Simulation summary

Task: estimate the r2SCAN result for SnGeS3 [P21/c].
Answer: formation energy -0.45 eV per atom